{"compound": "BiCu4Mg", "space_group": "F-43m", "method": "DFT-r2SCAN", "N_3d(E_F) of Cu in states/(eV·Cu atom)": 0.066, "N_6s(E_F) of Bi in states/(eV·Bi atom)": 0.082, "N_6p(E_F) of Bi in states/(eV·Bi atom)": 0.35}